{"formula": "Ti3CoN", "sg": "Cmcm", "xc": "r²SCAN", "width of the hyperbolic energy window [eV]": 0.00, "C*ab": 2, "L* colour parameter": 76.4, "a* (+ red, − green)": 2, "b* color value (+ yellow, − blue)": 0.0, "lowest principal plasma energy [eV]": 1.88}
{"formula": "Ti3Cu2O", "sg": "P4_132", "xc": "r²SCAN", "width of the hyperbolic energy window [eV]": 0.00, "C*ab": 1, "L* colour parameter": 77, "a* (+ red, − green)": 1, "b* color value (+ yellow, − blue)": 0.0, "lowest principal plasma energy [eV]": 1.07}